According to r²SCAN+U, trigonal K₃CeU₂O₉ in P3m1, trigonal has a formation energy of -3.1 eV per atom.

According to r2SCAN, monoclinic AgInP₂O₇ in P2₁/c, monoclinic has a formation energy of -2.0 eV per atom.

At the r²SCAN+rVV10 level, Y2VTe5 in Pbcm shows a formation energy of -1.2 eV per atom.

According to RPA@r²SCAN, tetragonal Ta₂Ir in I4/mmm, tetragonal has a formation energy of -0.4 eV per atom.

According to r²SCAN+rVV10, tetragonal Ge₂SiSe₆ in I4̄2d, tetragonal has a formation energy of -0.4 eV per atom.

At the r²SCAN+rVV10 level, tetragonal SrPbSnBr₆ in P4₂nm, tetragonal shows a formation energy of -1.4 eV per atom.

According to r2SCAN, cubic Li₂RhGa in F4̄3m, cubic has a formation energy of -0.5 eV per atom.

According to r2SCAN, cubic Mg₄As₂Te in Fd3̄m, cubic has a formation energy of -0.8 eV per atom.

At the r2SCAN level, tetragonal Tb₅GeSi₂ in I4/mcm, tetragonal shows a formation energy of -0.8 eV per atom.

At the PBEsol level, cubic CaTiF₆ in Fm3̄m, cubic shows a formation energy of -3.7 eV per atom.

According to r2SCAN, tetragonal LaYMn₄Ge₄ in P4/mmm, tetragonal has a formation energy of -0.6 eV per atom.

According to r2SCAN, Mg6CuAu5 in Cmmm has a formation energy of -0.5 eV per atom.